SrSn₃F₁₂ in C2, #5 | r²SCAN | hole self-trapping energy: 1.68 eV | depth of the self-trapped hole's level: 3.32 eV